Computed values

sodium lithium selenide (NaLi$_7$Se$_4$) (P-43m) by LDA -> calculated band gap 3.2 eV
Ga2PSb (P-4m2) by PBE0 -> calculated band gap 1.5 eV
Ga$_2$InSe$_2$S (P1) by r2SCAN+rVV10 -> calculated band gap 1.4 eV
vanadium molybdenum silicide (VMoSi) (F-43m) by PBE+rVV10L -> calculated band gap 0.0 eV